Calculated properties

We ran vdW-DF-cx on AlCaZn [P4/nmm, #129] (remark: without LO-TO splitting) and found that its highest zone-center phonon frequency is 266 cm-1.

We ran r2SCAN on A15 PtTi₃ (shear strain of +3% between the [001] and [110] directions) (remark: without LO-TO splitting) and found that its highest zone-center phonon frequency is 310 cm-1.

We ran r²SCAN+U on Ba₂MnNbO₆ [C2/c, #15] (remark: without LO-TO splitting) and found that its highest zone-center phonon frequency is 772 cm-1.

When AlW [P4/nmm, #129] is calculated with HSE06 (remark: without LO-TO splitting), the highest zone-center phonon frequency is 378 cm-1.